compound	space group	functional	cell volume V [Å³]	number of formula units Z
Lu₂Ru₃Si₅	Ibam	r2SCAN	630.8	4